Calculated properties

Compound  Space group  System  Theory  Result
copper mercury tin sulfide (Cu$_{2}$HgSnS$_{4}$)  I$\bar{4}$2m  -  r²SCAN+rVV10  magnetic moment 0.00 μB/atom
Cu8SnS6  Pmn21  no spin  DFT (r2SCAN)  density 4.88 g/cm³; cohesive energy 3.67 eV/atom
copper cadmium gallium telluride (CuCd$_{2}$GaTe$_{4}$)  Pmn2$_{1}$  -  hybrid DFT (HSE06)  theoretical least direct gap 1.39 eV; theoretical band gap with spin-orbit coupling 1.13 eV
Ba-In-Ga compound Ba$_{8}$In$_{2}$Ga  C2/m  -  DFT (r2SCAN)  states at the Fermi level per eV per atom of its element (Ba 5d) 0.42; states at the Fermi level per eV per atom of its element (In 5s) 0.017; states at the Fermi level per eV per atom of its element (In 5p) 0.61; states at the Fermi level per eV per atom of its element (Ga 4s) 0.015; states at the Fermi level per eV per atom of its element (Ga 4p) 0.56
Cu$_{2}$ZnSiSeS$_{3}$  Pc  -  hybrid DFT (HSE06)  theoretical least direct gap 2.79 eV; theoretical band gap with spin-orbit coupling 2.78 eV
Sc-Pt-Ag compound Sc$_{4}$PtAg$_{3}$  P4/mmm  -  DFT (PBEsol)  formation energy -0.54 eV/atom
PdGeO4  C2/m  -  r²SCAN+rVV10  isochoric specific heat at 298 K 0.425 J/(g K)
Sc3Pd2  P4/mbm  -  DFT (r2SCAN)  interband ε2 (0.5 eV) 110; interband ε2 (0.75 eV) 59; interband ε2 (1 eV) 36; interband ε2 (1.25 eV) 33; interband ε2 (1.5 eV) 22; interband ε2 (2 eV) 12
thallium copper zirconium sulfide (Tl$_{2}$Cu$_{2}$ZrS$_{4}$)  C2/m  -  DFT (r2SCAN)  electron mass (along b) 0.34 m_e; electron mass (at 21° from c) 0.59 m_e; electron mass (at 7° from [101]) 3.2 m_e
rubidium beryllium plutonium fluoride (RbBe$_{2}$PuF$_{8}$)  R32  -  DFT (r2SCAN)  magnetisation 0.32 T
tin carbide (Sn$_{7}$C)  Pmm2  +0.75% [001] uniaxial strain  DFT (PBEsol)  volume 29.2 Å³/atom
La6Pt2AsSe3  C2/m  -  r²SCAN+rVV10  mean Bader charge (La) 1.61 e; mean Bader charge (Pt) -1.86 e; mean Bader charge (As) -1.74 e; mean Bader charge (Se) -1.40 e